Calculated properties

FeCoNi2 in P-3m1 by AM05 (remark: another spin order may be lower) → magnetic moment 5.46 μB/formula unit
CuAl2O4 in Fd-3m by DFT-LDA → magnetic moment 1.00 μB/formula unit
VCrO2 in R-3m by r2SCAN+SOC (remark: not the ground state) → magnetic moment 5.02 μB/formula unit
Ni6Zn2N in P4/mmm by DFT (r2SCAN) → magnetic moment 1.29 μB/formula unit
Pd8CuSb2 in Immm by DFT (r2SCAN) → magnetic moment 0.00 μB/formula unit
griceite (LiF) by DFT (r2SCAN) → magnetic moment 0.00 μB/formula unit
LaMgGeH in P-6m2 by DFT (r2SCAN) → magnetic moment 0.00 μB/formula unit
Lu3SeS2 in P-3m1 by DFT (r2SCAN) → magnetic moment 0.00 μB/formula unit
NiMnAc2O6 in R-3 by PBE+U → magnetic moment 5.0 μB/formula unit
pre-perovskite PbTiO3 in I4/m by DFT (r2SCAN) → magnetic moment 0.00 μB/formula unit
Pt2In in P6_3/mmc by DFT (PBE) → magnetic moment 0.00 μB/formula unit
Ti2O3(HF)(OH)F·2H2O in P-1 by r2SCAN+rVV10 → magnetic moment 0.00 μB/formula unit
Ba2CuMgNi2F14 in P-1 by r2SCAN+U → magnetic moment 1.0 μB/formula unit
LaMn2TaO6 in P4_2/n by DFT (r2SCAN) → magnetic moment 0.00 μB/formula unit
FeCu4Se3S in Cm by DFT (PBEsol) (remark: another spin order may be lower) → magnetic moment 4.00 μB/formula unit
rutile MnF2 by BEEF-vdW (remark: in its own antiferromagnetic order) → magnetic moment 0.00 μB/formula unit
AgMnF4·4H2O in P21/m by r2SCAN+U+rVV10 → magnetic moment 4.00 μB/formula unit
CoVO2F4 in P3_1 by DFT (r2SCAN) (remark: another spin order may be lower) → magnetic moment 1.34 μB/formula unit
Dy6ErS8 in Fm-3m by DFT (r2SCAN) (remark: 4f moments left out) → magnetic moment 0.00 μB/formula unit
FeCoPdNi in Pmmm by revTPSS (remark: another spin order may be lower) → magnetic moment 5.59 μB/formula unit
Ca2Nd2Sb2O in I4/mmm by DFT (r2SCAN) (remark: 4f moments left out) → magnetic moment 0.00 μB/formula unit
Rh7Sn in Fm-3m by DFT (r2SCAN) → magnetic moment 0.00 μB/formula unit
SiPH6I in Cm by r2SCAN+D4 → magnetic moment 0.00 μB/formula unit
MgFeIr2 in Fm-3m by DFT-LDA → magnetic moment 4.04 μB/formula unit